Calculated properties

According to SevenNet-l3i5 (machine-learned potential), tetragonal Al2Co2AuFeTi2 [P-4m2] (remark: not the ground state; doubtful: it relaxed to a cell whose proportions differ from the given one's by over 8%) has an E_form of -0.6 eV per atom.

At the LDA level, tetragonal YSc2Ga2N5 (yttrium scandium gallium nitride) [I4/mmm] (remark: doubtful: it includes the strain energy of another functional's geometry) shows an E_form of -1.6 eV per atom.

According to r²SCAN, tetragonal Pd14BiSb (palladium bismuth antimonide) [P4/mmm] has an E_form of -0.2 eV per atom.

According to HSE06, cubic intermetallic MgScCu2 [Fm-3m] has an E_form of -0.2 eV per atom.

At the r²SCAN level, triclinic PbNaCs4NS3 [P-1] shows an E_form of -1.0 eV per atom.

At the r²SCAN level, trigonal Sc4CSb2N [P-3m1] shows an E_form of -1.1 eV per atom.

According to r²SCAN, monoclinic ordered Rb1.5Na0.5IrO4 [C2/m] has an E_form of -1.2 eV per atom.

At the r2SCAN+rVV10 level, C8H9N3O2 [P-1] shows an E_form of -0.2 eV per atom.

At the PBEsol level, monoclinic ordered BaHf0.5Zr0.5P2 [P2/m] shows an E_form of -1.2 eV per atom.

At the r2SCAN+SOC level, orthorhombic RbCsSbF5 [Amm2] (remark: doubtful: it includes the strain energy of another functional's geometry) shows an E_form of -2.8 eV per atom.

At the r²SCAN level, monoclinic intermetallic Ta6W2Mo [C2/m] shows an E_form of -0.1 eV per atom.

According to r²SCAN, tetragonal KBe4As3 (potassium beryllium arsenide) [P4/mmm] has an E_form of -0.4 eV per atom.